Calculated properties

According to r2SCAN meta-GGA, trigonal CaInAlF$_6$ (#149) has a Fröhlich coupling constant α for electrons of 8.20, a Fröhlich coupling constant α for holes of 11.4 and a ⟨ħω_LO⟩ of 30 meV. At the r2SCAN+rVV10 and r2SCAN level, hexagonal RbYTe$_2$ (#194) shows a Fröhlich coupling constant α for electrons of 1.56, an electron polaron binding energy of 34 meV and an effective mass of the electron polaron of 0.70 mₑ. At the r2SCAN meta-GGA level, CaLaMgTaO6 (Pc) shows a Fröhlich coupling constant α for electrons of 4.29, an electron polaron binding energy of 322 meV and a ⟨ħω_LO⟩ of 70 meV. At the r2SCAN meta-GGA level, orthorhombic BaTm$_2$ZnO$_5$ (#62) shows a Fröhlich coupling constant α for electrons of 2.44, an electron polaron binding energy of 155 meV, an effective mass of the electron polaron of 1.2 mₑ, a Fröhlich coupling constant α for holes of 3.22, a hole polaron binding energy of 205 meV and an effective mass of the hole polaron of 2.8 mₑ. According to r2SCAN meta-GGA, orthorhombic BaPdO$_2$ (#63) has a Fröhlich coupling constant α for electrons of 3.82, an electron polaron binding energy of 153 meV and a ⟨ħω_LO⟩ of 38 meV. According to r2SCAN meta-GGA, trigonal Ba$_3$Ge$_6$O$_9$N$_4$ (#143) has a Fröhlich coupling constant α for electrons of 2.35, an electron polaron binding energy of 106 meV, an effective mass of the electron polaron of 0.63 mₑ, a Fröhlich coupling constant α for holes of 11.8 and a ⟨ħω_LO⟩ of 44 meV. At the r2SCAN meta-GGA level, Ag2Zn2TeO6 (C2/m) shows a Fröhlich coupling constant α for electrons of 1.39, an electron polaron binding energy of 77 meV, an effective mass of the electron polaron of 0.58 mₑ, a Fröhlich coupling constant α for holes of 2.79, a hole polaron binding energy of 158 meV and an effective mass of the hole polaron of 3.3 mₑ. At the r2SCAN+rVV10 and r2SCAN level, orthorhombic rubidium cadmium tribromide (RbCdBr$_3$) (#62) shows a Fröhlich coupling constant α for electrons of 2.55, an electron polaron binding energy of 46 meV, an effective mass of the electron polaron of 0.57 mₑ and a ⟨ħω_LO⟩ of 17 meV.